First-principles data

compound & space group & system & functional & magnetic moment per atom [μB per atom] & observed \\
\hline
Na$_2$IrH$_2$F$_8$ & C2/m & - & r2SCAN & 0.08 & - \\
Na$_2$TlNpBr$_8$ & P2/m & - & r²SCAN+rVV10 & 0.00 & - \\
FeB-type lanthanum monosilicide & - & - & r2SCAN & 0.00 & - \\
Mn2RuGa & P4/mmm & at 8 GPa & LDA & 0.00 & Mn2RuGa (C1b, F-43m): saturation moment per atom 0.1 μB (cubic film) \\
Hf$_4$SnN$_3$ & P6$_3$/mmc & - & r2SCAN & 0.00 & - \\
Gd$_3$TaO$_7$ & P$\bar{1}$ & - & r2SCAN & 0.00 & - \\
Ta5Nb2Co6 & R-3m & - & r2SCAN & 0.00 & - \\
CdAl$_3$Sb$_5$ & P$\bar{4}$ & - & r²SCAN+rVV10 & 0.00 & - \\
La$_6$Co$_2$Ag & Immm & - & r2SCAN & 0.00 & - \\
VCo2 & Immm & - & WC & 0.49 & - \\
Ac$_3$SbAsN & Pnma & - & r²SCAN+rVV10 & 0.00 & - \\
Mg4TeSe2S & Pmn21 & - & r2SCAN & 0.00 & - \\